Calculated properties

SrInMoF6 in P-31c
functional: r2SCAN+U
unit-cell volume: 333.9 Å³
number of atoms in the cell: 18
volume per atom: 18.55 Å³

tetragonal Hf3Sn2Zr in P-4m2
functional: HSE12s
volume of the conventional unit cell: 135.6 Å³
number of formula units Z: 1